| compound | space group | method | result |
|---|---|---|---|
| Ga7S10 | No. 155 | r²SCAN | mean Bader charge (Ga) 1.25 e; mean Bader charge (S) -0.88 e |
| Zn2Rh2La3Si4 | No. 71 | r²SCAN | mean Bader charge (La) 1.47 e; mean Bader charge (Rh) -0.93 e; mean Bader charge (Zn) -0.46 e; mean Bader charge (Si) -0.41 e |
| Au8CuGe2 | No. 12 | r²SCAN | mean Bader charge (Cu) 0.37 e; mean Bader charge (Au) -0.17 e; mean Bader charge (Ge) 0.50 e |
| RhPdSr2O6 | No. 12 | r²SCAN | mean Bader charge (Sr) 1.62 e; mean Bader charge (Pd) 0.99 e; mean Bader charge (Rh) 1.89 e; mean Bader charge (O) -1.02 e |